First-principles data

Formula	Space group	Theory	Result
Y2AgAl	Pmma	r2SCAN meta-GGA	volume of the unit cell (8 atoms) 189.6 Å³; volume per atom 23.70 Å³
AgAlSiO4	I-4	MACE-MPA-0 (machine-learned potential)	volume of the unit cell (Z = 2) 198.5 Å³
LiSc	P4/mmm	DFT-LDA	volume of the unit cell 40.41 Å³; number of formula units Z 1
Hf2CuC	P6_3/mmc	DFT (PBEsol)	volume of the unit cell (Z = 2) 120.1 Å³